Computed values

compound & symmetry & system & theory & result \\
\hline
Sr4Fe3InO12 & Im-3m & - & r²SCAN+U & 11 component of the elastic stiffness tensor in Voigt notation 280 GPa; 12 component of the elastic stiffness tensor in Voigt notation 92.4 GPa; 44 component of the elastic stiffness tensor in Voigt notation 91.6 GPa \\
Na2PdP2O7 & C2/c & - & r2SCAN meta-GGA & formation energy relative to the convex hull 0.0 meV/atom; crystal binding energy relative to isolated atoms 4.86 eV atom⁻¹; D$_{calc}$ 3.50 g/cm^3 \\
sillenite Bi$_{12}$GeO$_{20}$ & - & - & HSE06+D3 & calculated minimum direct energy gap 3.98 eV \\
MoRhV$_{2}$ & P4/mmm & - & r2SCAN meta-GGA & magnetic moment on the vanadium atom 0.41 μB; magnetic moment on the molybdenum atom -0.23 μB; magnetic moment on the rhodium atom 0.17 μB \\
GeK$_{4}$Se$_{4}$ & P$\bar{4}$3n & terbium atom occupying a potassium lattice site (TbK), 24i site at (0.09, 0.35, 0.87), under the growth conditions most favorable for the defect & r²SCAN+rVV10 with HSE06 band edges & E$_{form}$ at the VBM (q = +2) -0.64 eV; E$_{form}$ at the VBM (q = 0) 3.02 eV; E$_{form}$ at the VBM (q = -1) 5.69 eV; E$_{form}$ at the VBM (q = -2) 8.32 eV \\
CaPPd$_{2}$ & Pnma & - & r2SCAN meta-GGA & lightness (L*) 72; CIELAB a* 4; b* (CIELAB color) 1; metric chroma C*$_{ab}$ 4 \\
Co$_{3}$MnTa$_{2}$ & R$\bar{3}$m & - & r2SCAN meta-GGA & ε$_{1}$ at 633 nm -4.7; imaginary part of the dielectric function at 633 nm 31 \\
Au$_{2}$Ba$_{3}$Sb$_{2}$ & C2/m & - & r²SCAN+rVV10 & absorptive part of the interband relative permittivity at 3 eV 10; absorptive part of the interband relative permittivity at 5 eV 7.2 \\
Fr$_{3}$H$_{6}$Ir & Fm$\bar{3}$m & - & r2SCAN meta-GGA & energy separation between the two highest valence bands 0.00 eV \\
AlIr$_{3}$Ti$_{2}$ & Cmmm & - & r2SCAN meta-GGA & electric field gradient V$_{zz}$ at Al -0.35 ×10²¹ V/m²; EFG asymmetry (Al) 0.34; magnitude of C$_{Q}$(Al) 1.24 MHz; highest pure quadrupole resonance frequency of aluminum 0.363 MHz \\
H$_{2}$InS$_{2}$Tl & P$\bar{1}$ & - & rVV10 & electron effective mass m* 0.26 m_e \\
As$_{3}$La$_{6}$P$_{2}$S & C2/m & - & r²SCAN+rVV10 & worst-axis ρ$_{0λ}$ 44.2 ×10⁻¹⁶ Ω m² \\